First-principles data

## (0 0 1)-oriented tetragonal BaScCo₄P₄ surface (P4/mmm), terminated by a half-occupied layer of Ba, with P beneath
DFT (r2SCAN) results
tensile surface stress averaged over directions: 1.5 N/m

## (0 0 1)-oriented tetragonal AgPb₄O₄Cl surface (P4/n), terminated by a half-occupied layer of Cl, with 4 Pb beneath
r2SCAN+rVV10 results
tensile surface stress averaged over directions: 0.2 N/m

## (0 0 1)-oriented tetragonal Nb₅MoSn₂ surface (P4̄m2), terminated by a half-occupied layer of Mo, with Nb₂Sn beneath
DFT (r2SCAN) results
tensile surface stress averaged over directions: 1.6 N/m

## (1 1 0)-oriented orthorhombic Sr₃CaFe₄O₁₂ surface (Amm2), terminated by 4 O, with Sr₃CaFe₄O₄ beneath
DFT (r2SCAN) results
tensile surface stress averaged over directions: 0.6 N/m